DFT (r2SCAN) run on NdAuSb [P63/mmc] finished: Nd 5d partial density of states at the Fermi level per eV per Nd atom = 0.078, Au 5d partial density of states at the Fermi level per eV per Au atom = 0.008, Sb 5s partial density of states at the Fermi level per eV per Sb atom = 0.010, Sb 5p partial density of states at the Fermi level per eV per Sb atom = 0.020
DFT (r2SCAN) run on KRu2O8 [C2/m] finished: Ru 4d partial density of states at the Fermi level per eV per Ru atom = 1.18, O 2p partial density of states at the Fermi level per eV per O atom = 0.49
DFT (r2SCAN) run on NbMo3Fe8 [P3m1] finished: Nb 4d partial density of states at the Fermi level per eV per Nb atom = 0.70, Mo 4d partial density of states at the Fermi level per eV per Mo atom = 0.69, Fe 3d partial density of states at the Fermi level per eV per Fe atom = 0.46
DFT (r2SCAN) run on Sn12Co4La [#204] finished: La 5d partial density of states at the Fermi level per eV per La atom = 0.24, La 4f partial density of states at the Fermi level per eV per La atom = 0.17, Co 3d partial density of states at the Fermi level per eV per Co atom = 0.89, Sn 5s partial density of states at the Fermi level per eV per Sn atom = 0.043, Sn 5p partial density of states at the Fermi level per eV per Sn atom = 0.30
DFT (r2SCAN) run on Fe5B6 [#65] finished: Fe 3d partial density of states at the Fermi level per eV per Fe atom = 0.87, B 2p partial density of states at the Fermi level per eV per B atom = 0.11
DFT (r2SCAN) run on ZnRh4Sc2Y [#166] finished: Y 4d partial density of states at the Fermi level per eV per Y atom = 0.23, Sc 3d partial density of states at the Fermi level per eV per Sc atom = 0.28, Rh 4d partial density of states at the Fermi level per eV per Rh atom = 0.15, Zn 3d partial density of states at the Fermi level per eV per Zn atom = 0.007
r2SCAN+U+rVV10 run on AmFeI6 [#12] finished: Fe 3d partial density of states at the Fermi level per eV per Fe atom = 0.11, Am 6d partial density of states at the Fermi level per eV per Am atom = 0.014, Am 5f partial density of states at the Fermi level per eV per Am atom = 1.62, I 5p partial density of states at the Fermi level per eV per I atom = 0.38
DFT (r2SCAN) run on Re2Y [#194] finished: Y 4d partial density of states at the Fermi level per eV per Y atom = 0.36, Re 5d partial density of states at the Fermi level per eV per Re atom = 0.76
DFT (r2SCAN) run on CuPtY2 [#26] finished: Y 4d partial density of states at the Fermi level per eV per Y atom = 0.81, Pt 5d partial density of states at the Fermi level per eV per Pt atom = 0.11, Cu 3d partial density of states at the Fermi level per eV per Cu atom = 0.056
DFT (r2SCAN) run on Ga12FeTb4 [#229] finished: Tb 5d partial density of states at the Fermi level per eV per Tb atom = 0.24, Fe 3d partial density of states at the Fermi level per eV per Fe atom = 0.73, Ga 4s partial density of states at the Fermi level per eV per Ga atom = 0.051, Ga 4p partial density of states at the Fermi level per eV per Ga atom = 0.14
DFT (r2SCAN) run on Rh6FeMn [#123] finished: Mn 3d partial density of states at the Fermi level per eV per Mn atom = 0.44, Fe 3d partial density of states at the Fermi level per eV per Fe atom = 0.38, Rh 4d partial density of states at the Fermi level per eV per Rh atom = 0.91
DFT (r2SCAN) run on AgCu3 [#11] finished: Cu 3d partial density of states at the Fermi level per eV per Cu atom = 0.093, Ag 4d partial density of states at the Fermi level per eV per Ag atom = 0.047